At the r2SCAN+rVV10 level, Cs5BrF4 (C2/m) shows an electron effective mass at 7° from [101] of 0.40 m₀, an effective electron mass in the b direction of 0.44 m₀ and an electron effective mass at 8° from [10−1] of 0.45 m₀.
At the r2SCAN meta-GGA level, Nd(SO4)(OH) (P21/c) shows an electron m* at 18° relative to the a–b plane normal of 1.4 m₀, a m_e* (18° from [100]) of 2.4 m₀ and an effective electron mass in the b direction of 9.2 m₀.
At the r2SCAN+rVV10 level, GaI3 (P21/c) shows an electron effective mass at 21° from [101] of 1.6 m₀, an effective electron mass in the b direction of 2.8 m₀ and an electron effective mass at 8° from [10−1] of 3.8 m₀.
According to r2SCAN+rVV10, C6H13ClN2 (Cmc21) has an electron effective mass along a of 1.1 m₀, an effective mass of electrons along the crystallographic c axis of 1.6 m₀ and an effective electron mass in the b direction of 1.8 m₀.
At the r2SCAN meta-GGA level, In2BaF8 (C2/m) shows an electron effective mass at 10° from [10−1] of 0.44 m₀, an electron effective mass at 17° from [101] of 0.52 m₀ and an effective electron mass in the b direction of 0.53 m₀.
At the r2SCAN+U level, SnFeSbO6 (P-31c) shows an electron effective mass in the ab plane of 5.6 m₀.
According to r2SCAN+rVV10, C17H14N2O4 (P-1) has an electron m* at 15° relative to the a–b plane normal of 4.7 m₀ and a m_e* at 8° from b of 18 m₀.
At the r2SCAN+U level, UK2Cl5 (Pnma) shows an electron effective mass along a of 8.1 m₀, an effective mass of electrons along the crystallographic c axis of 33 m₀ and an effective electron mass in the b direction of 44 m₀.
According to r2SCAN+U, MoPa2CoO8 (I-4) has an electron effective mass in the ab plane of 9.0 m₀ and an effective mass of electrons along the crystallographic c axis of 7.3 m₀.
According to r2SCAN+U, CoMn3(PO4)4 (Pm) has an electron effective mass along a of 2.6 m₀ and an effective electron mass in the b direction of 3.6 m₀.